{"compound": "intermetallic La4Th", "space_group": "No. 87", "method": "isotropic Eliashberg theory in PBEsol", "superconducting Tc within the isotropic approximation to Eliashberg theory [K]": 10.7}
{"compound": "CsAcMgTe3", "space_group": "Cmcm", "method": "PBEsol", "formation enthalpy [eV/atom]": -1.25}
{"compound": "Ni2Si5P7", "space_group": "No. 44", "method": "r2SCAN", "D_calc [g/cc]": 3.25, "cohesive energy Ec [eV/atom]": 4.29, "D(EF) [per eV per atom]": 0.175}
{"compound": "Cs2LiBiO4 (cesium lithium bismuth oxide)", "space_group": "No. 82", "method": "r2SCAN", "formation enthalpy [eV/atom]": -1.44}
{"compound": "Hg2ZnTe3 (mercury zinc telluride)", "space_group": "No. 119", "method": "Stillinger-Weber (force field)", "bulk modulus B0 [GPa]": 46}
{"compound": "hexagonal Li3P", "method": "PBE", "computed VBM–CBM gap [eV]": 0.72}
{"compound": "HoPd5Ge3", "space_group": "Amm2", "method": "a learned potential, Reuss's bound at 300 K, on a structure that the potential relaxed and DFT didn't", "bulk modulus in the Reuss approximation at 300 K computed with a machine-learned force field [GPa]": 144.9}
{"compound": "Zr2HfCN2", "space_group": "P-3m1", "method": "PBEsol", "frequency of the lowest Γ-point optical mode (negative values denote imaginary frequencies) [cm⁻¹]": 114.6, "phonon contribution to the basal-plane electrical resistivity at 300 K [μΩ cm]": 12.91, "c-axis electron-phonon resistivity at 300 K [μΩ cm]": 15.85, "EPC constant λ": 0.571, "electron mean free path (EMFP) at 300 K [nm]": 7.136}
{"compound": "ScGe2AsI2", "space_group": "No. 156", "method": "r²SCAN+rVV10", "D_calc [g/cc]": 4.87, "cohesive energy Ec [eV/atom]": 3.70, "D(EF) [per eV per atom]": 0.01}
{"compound": "Tl2MgF4 (thallium magnesium fluoride)", "space_group": "No. 139", "method": "r2SCAN", "D_calc [g/cc]": 7.40, "E_hull (compound itself excluded from the hull) [meV per atom]": -6, "cohesive energy Ec [eV/atom]": 4.08}
{"compound": "Ca7MgTi8O24 (calcium magnesium titanium oxide)", "space_group": "No. 146", "method": "r2SCAN", "magnetization M [μ_B/atom]": 0.00}
{"compound": "SrHgF2", "space_group": "R-3m", "method": "HSE06", "mean atomic volume [A^3/atom]": 30.7}
{"compound": "intermetallic RuAl", "space_group": "No. 123", "system": "gallium-for-aluminum substitution (Ga_Al), biaxial ε∥ = +3% on (001), 12.5% Ga", "method": "PBEsol", "unit-cell parameter a [Å]": 3.065, "lattice parameter c [Å]": 2.900, "mean distance between the dopant and its 14 nearest neighbours [Å]": 2.779, "relative change in volume per atom [%]": -0.036}
{"compound": "SrWO4 (strontium tungsten oxide)", "space_group": "No. 121", "method": "HSE06", "computed direct gap Eg^dir [eV]": 6.25, "D_calc [g/cc]": 5.62, "E_hull (compound itself excluded from the hull) [meV per atom]": 95, "expt.": "SrWO4 (scheelite, I41/a): density = 6.35 g/cm³ (calculated from X-ray cell)"}
{"compound": "orthorhombic BeSiN2", "system": "(110) face", "method": "r²SCAN+rVV10", "remark": "may be polar", "surface energy [J/m2]": 2.97}
{"compound": "TiSiO4", "space_group": "I-4", "system": "on the lattice of GeSiO4", "method": "LAK", "remark": "doubtful", "direction-averaged hole mass mh (harmonic mean) [m_e]": 4.950}
{"compound": "LiCaNiH6 (lithium calcium nickel hydride)", "space_group": "No. 216", "system": "non-spin-polarized", "method": "r2SCAN", "mean atomic volume [A^3/atom]": 8.5}
{"compound": "LiSiAsS", "space_group": "No. 156", "method": "r²SCAN, static, by perturbation theory", "static powder d_eff [pm/V]": 13.06, "maximum co-polarised NLO coefficient d in the static limit [pm/V]": 17.03}
{"compound": "Li2(BF4)F", "space_group": "No. 141", "method": "HSE06", "computed direct gap Eg^dir [eV]": 10.18}
{"compound": "cubic ReO3", "space_group": "Pm-3m", "system": "at 10 GPa", "method": "rev-vdW-DF2", "remark": "doubtful", "density of electronic states g(E) within roughly 0.2 eV on either side of the Fermi level [states/eV per atom]": 0.219}
{"compound": "Ta3W2C4 (tantalum tungsten carbide)", "space_group": "No. 166", "system": "non-spin-polarized", "method": "r2SCAN", "formation enthalpy [eV/atom]": -0.44}
{"compound": "Cd3PI3", "space_group": "No. 25", "method": "r²SCAN+rVV10", "D_calc [g/cc]": 5.05, "E_hull (compound itself excluded from the hull) [meV per atom]": 13, "cohesive energy Ec [eV/atom]": 2.20}
{"compound": "intermetallic Zr2RuPd", "space_group": "No. 225", "method": "PBE", "magnetization M [μ_B/atom]": 0.00}
{"compound": "CsPb2InO6 (cesium lead indium oxide)", "space_group": "No. 12", "method": "r²SCAN+rVV10", "mean atomic volume [A^3/atom]": 20.3}
{"compound": "rock salt NaF", "space_group": "No. 225", "system": "ε_[111] = +2%, uniaxial", "method": "PET-OMAD-S+D3(BJ) (machine-learned potential)", "ΔE vs. the undeformed cell [meV per atom]": 1.115, "uniaxial tensile stress (negative in compression) [GPa]": 1.484}
{"compound": "NiF3 (nickel fluoride)", "space_group": "No. 148", "method": "r2SCAN", "D_calc [g/cc]": 4.52, "E_hull (compound itself excluded from the hull) [meV per atom]": -109, "cohesive energy Ec [eV/atom]": 3.77}
{"compound": "CsSiN2H", "space_group": "Cm", "system": "(10-1) surface", "method": "r²SCAN+rVV10", "surface energy [J/m2]": 0.25}
{"compound": "cubic BN", "system": "(110) face, 9.0 Å thick film", "method": "PBE", "E_vac − E_CBM [eV]": 4.35, "expt.": "BN (cubic, F-43m): surface electron affinity = -0.3 eV"}
{"compound": "GaAlN2 (gallium aluminum nitride)", "space_group": "No. 123", "method": "PBEsol", "G_Hill [GPa]": 183.2, "Young's modulus (Voigt–Reuss–Hill average) [GPa]": 441.4, "stiffness matrix element C11 [GPa]": 544.0, "stiffness matrix element C12 [GPa]": 29.60, "stiffness matrix element C13 [GPa]": 173.7}
{"compound": "BiOsSe", "space_group": "P21/c", "method": "r2SCAN", "shear elastic modulus [GPa]": 83, "E [GPa]": 206}
{"compound": "Li2PbSnS4 (lithium lead tin sulfide)", "space_group": "No. 121", "method": "r2SCAN", "computed VBM–CBM gap [eV]": 2.51}
{"compound": "SrCoF6 (strontium cobalt fluoride)", "space_group": "No. 148", "method": "r2SCAN", "mean atomic volume [A^3/atom]": 13.7}